DFT results

* CaPdF6 [#166]: r²SCAN (remark: has imaginary modes) largest imaginary phonon frequency -78 cm-1, high-frequency edge of the phonon DOS 676 cm-1, frequency of the highest longitudinal optical (LO) mode at the Γ point 653 cm-1